First-principles data

1. Sr3Au2Sn3Pb (space group P1), P1 atomic arrangement with 50% mixed pairs: optB88-vdW (remark: doubtful: it includes the strain energy of another functional's geometry) total energy with respect to the Cm configuration with 33% unlike-atom pairs -4.670 meV/atom